Simulation summary

With r²SCAN, we obtain for Mg₃Ge₂ (P4₃2₁2) (remark: elastically unstable) a stiffness coefficient c11 of 49.2 GPa, a stiffness coefficient c12 of 65.0 GPa, a stiffness coefficient c13 of 51.4 GPa, a stiffness coefficient c33 of 77.8 GPa, a stiffness coefficient c44 of 27.9 GPa and a stiffness coefficient c66 of 9.0 GPa.
Calculations on AgZnGa₂ (C2/c) with r²SCAN yield a stiffness coefficient c11 of 114 GPa, a stiffness coefficient c12 of 61.1 GPa, a stiffness coefficient c13 of 64.9 GPa, a stiffness coefficient c22 of 61.9 GPa, a stiffness coefficient c23 of 63.5 GPa and a stiffness coefficient c33 of 141 GPa.
With r²SCAN, we obtain for Sr₃IrO₆ (R-3) a stiffness coefficient c11 of 162 GPa, a stiffness coefficient c12 of 71.8 GPa, a stiffness coefficient c13 of 78.1 GPa, a stiffness coefficient c33 of 125 GPa, a stiffness coefficient c44 of 30.1 GPa and a stiffness coefficient c14 of 0.3 GPa.
Calculations on BaAg2SiTe2S2 (C2) with r2SCAN+rVV10 yield a stiffness coefficient c44 of 16.3 GPa, a stiffness coefficient c55 of 13.8 GPa, a stiffness coefficient c66 of 17.1 GPa, a stiffness coefficient c15 of -10.9 GPa, a stiffness coefficient c25 of -4.4 GPa and a stiffness coefficient c35 of -14.7 GPa.
Calculations on Ba3CrHf2O9 (C2/m) with r2SCAN+U yield a stiffness coefficient c44 of 111 GPa, a stiffness coefficient c55 of 112 GPa, a stiffness coefficient c66 of 110 GPa, a stiffness coefficient c15 of 1.0 GPa, a stiffness coefficient c25 of 7.3 GPa and a stiffness coefficient c35 of 4.6 GPa.
Calculations on Sc₄GeS₂ (Cmcm) with r²SCAN yield a stiffness coefficient c44 of 42.3 GPa, a stiffness coefficient c55 of 54.5 GPa and a stiffness coefficient c66 of 80.6 GPa.
With r2SCAN+rVV10 and r2SCAN, we obtain for Ge₇F₁₆ (Cc) a stiffness coefficient c46 of -0.7 GPa.
With r²SCAN, we obtain for Mg₄IrPt₂ (R-3m) a stiffness coefficient c11 of 182 GPa, a stiffness coefficient c12 of 84.1 GPa, a stiffness coefficient c13 of 65.9 GPa, a stiffness coefficient c33 of 168 GPa, a stiffness coefficient c44 of 33.2 GPa and a stiffness coefficient c14 of -4.9 GPa.
With r²SCAN, we obtain for ErPd₃S₄ (Pm-3n) a stiffness coefficient c11 of 176 GPa, a stiffness coefficient c12 of 89.5 GPa and a stiffness coefficient c44 of 19.6 GPa.
With r²SCAN, we obtain for KVO₂(SO₄)·H₂O (P2₁2₁2₁) a stiffness coefficient c11 of 66.3 GPa, a stiffness coefficient c12 of 17.6 GPa, a stiffness coefficient c13 of 16.7 GPa, a stiffness coefficient c22 of 45.9 GPa, a stiffness coefficient c23 of 21.2 GPa and a stiffness coefficient c33 of 70.3 GPa.
With r²SCAN, we obtain for MgCrSe2 (P4/mmm) a stiffness coefficient c11 of 132 GPa, a stiffness coefficient c12 of 52.4 GPa, a stiffness coefficient c13 of 35.8 GPa, a stiffness coefficient c33 of 152 GPa, a stiffness coefficient c44 of 40.4 GPa and a stiffness coefficient c66 of 58.1 GPa.
Calculations on Sr₅ZnIn₂ (Pbam) with r²SCAN yield a stiffness coefficient c44 of 17.0 GPa, a stiffness coefficient c55 of 20.4 GPa and a stiffness coefficient c66 of 16.3 GPa.
Calculations on Zr4PS5 (C2/m) with r²SCAN yield a stiffness coefficient c44 of 58.1 GPa, a stiffness coefficient c55 of 30.1 GPa, a stiffness coefficient c66 of 45.4 GPa, a stiffness coefficient c15 of 4.2 GPa, a stiffness coefficient c25 of -12.2 GPa and a stiffness coefficient c35 of -13.6 GPa.
With r2SCAN+U, we obtain for Zn₂Cr₃O₈ (P-1) a stiffness coefficient c11 of 310 GPa, a stiffness coefficient c12 of 120 GPa, a stiffness coefficient c13 of 99.7 GPa, a stiffness coefficient c22 of 335 GPa, a stiffness coefficient c23 of 100 GPa and a stiffness coefficient c33 of 217 GPa.
With r2SCAN+U, we obtain for CaYMn₂O₆ (Pmn2₁) a stiffness coefficient c11 of 281 GPa, a stiffness coefficient c12 of 146 GPa, a stiffness coefficient c13 of 151 GPa, a stiffness coefficient c22 of 273 GPa, a stiffness coefficient c23 of 126 GPa and a stiffness coefficient c33 of 290 GPa.
With r²SCAN, we obtain for Sr3Ca4Au4 (Immm) a stiffness coefficient c11 of 46.3 GPa, a stiffness coefficient c12 of 30.1 GPa, a stiffness coefficient c13 of 31.7 GPa, a stiffness coefficient c22 of 50.7 GPa, a stiffness coefficient c23 of 24.1 GPa and a stiffness coefficient c33 of 50.7 GPa.